Calculated properties

## InTh2N2 (I4/mmm)
GGA-PBE results
unit cell volume: 232.4 Å³
number of formula units Z: 2

## Mn6WO12 (R-3)
r2SCAN+U results
unit cell volume (hexagonal axes, 57 atoms): 619.6 Å³

## Cs2HfCl6 (Fm-3m)
GGA-PBE results
unit cell volume: 1249 Å³
number of formula units Z: 4

## CsRb4F5 (C2/m)
PBEsol+D3(BJ) results
unit cell volume: 428.7 Å³
number of formula units Z: 2

## LaIr2Al2 (I4/mmm)
GGA-PBEsol results
unit cell volume: 186.2 Å³
number of atoms in the cell: 10

## Zr2VCo3 (R-3m)
HSE results
unit cell volume (hexagonal axes): 250.6 Å³
number of atoms in the cell: 18

## Ta2Ru3 (I4/mmm)
r²SCAN results
unit cell volume (10 atoms): 156.1 Å³

## CsBaF3 (R3c)
PET-MAD-S 1.6 (machine-learned potential) results
unit cell volume (hexagonal axes, Z = 6): 747.3 Å³
volume per atom: 24.91 Å³

## B5H9 (I4mm)
r2SCAN+D4 results
unit cell volume (Z = 2): 259.8 Å³

## Fe4Cu2Al3Ga3 (I4/mmm)
GGA-PBEsol results
unit cell volume: 290.5 Å³
number of formula units Z: 2

## rock-salt NaF
GGA-PBE results
unit cell volume (Z = 4): 103.5 Å³
volume per atom: 12.94 Å³

## SiSe2 (C2/m)
GGA-PBEsol results
unit cell volume: 367.2 Å³
number of atoms in the cell: 18
volume per atom: 20.40 Å³

## KAgF2 (R-3m)
r²SCAN results
unit cell volume (hexagonal axes): 250.4 Å³
number of formula units Z: 3

## In2SbAs (P-4m2)
SevenNet-0 (machine-learned potential) results
unit cell volume: 131.9 Å³
number of atoms in the cell: 4
volume per atom: 32.98 Å³

## Se (C2/c)
r2SCAN+D3(BJ) results
unit cell volume: 232.3 Å³
number of atoms in the cell: 8
volume per atom: 29.04 Å³

## Ti4CoNiAl5 (Pm)
HSE results
unit cell volume (11 atoms): 166.9 Å³

## Ta5W (P4/mmm)
optB86b-vdW results
unit cell volume (Z = 1): 105.3 Å³

## Pd2VTe4 (C2/m)
r²SCAN results
unit cell volume: 331.7 Å³
number of atoms in the cell: 14
volume per atom: 23.69 Å³

## Sn6CuTe2 (P-62m)
GGA-PBEsol results
unit cell volume (Z = 1): 236.1 Å³
volume per atom: 26.23 Å³

## Y5Ge4 (Cmce)
r²SCAN results
unit cell volume: 877.0 Å³
number of formula units Z: 4
volume per atom: 24.36 Å³

## ceria (CeO2) (Fm-3m)
GGA-PBE results
unit cell volume (12 atoms): 163.1 Å³
volume per atom: 13.59 Å³

## Zr2Pt2GeSi (R3m)
r²SCAN results
unit cell volume (hexagonal axes, 18 atoms): 346.9 Å³
volume per atom: 19.27 Å³

## Ti4Co3IrP4 (P-43m)
r²SCAN results
unit cell volume: 167.8 Å³
number of atoms in the cell: 12

## NbSe2F (P2_12_12_1)
SevenNet-l3i5 (machine-learned potential) results
unit cell volume: 440.1 Å³
number of formula units Z: 4
volume per atom: 27.50 Å³